DFT results

r2SCAN+rVV10 gives sulvanite Cu₃NbTe₄ a cell volume V (8 atoms) of 206.1 Å³.
PBE+U predicts that Pb2Fe3O5 (space group P2/m) has a unit-cell volume (10 atoms) of 149.9 Å³ and a volume per atom of 14.99 Å³.
PBEsol gives tetragonal yttrium oxyselenide (space group #139) a conventional cell volume (Z = 2) of 170.8 Å³.
r2SCAN+rVV10 predicts that monoclinic AgCdInPo₃ (space group #8) has a unit cell volume (12 atoms) of 444.1 Å³.